First-principles data

* orthorhombic Y2Pt8P [Amm2, no. 38]: DFT (r2SCAN) free-carrier plasma energy without interband screening 3.74 eV, minimum unscreened ħω_p over polarizations 3.23 eV, plasmonic figure of merit −ε′/ε″ at 633 nm 0.27, solar absorptance of an opaque sample 37 %, visible light transmittance of a 10 nm film 21 %, spectral width of the hyperbolic regime 0.00 eV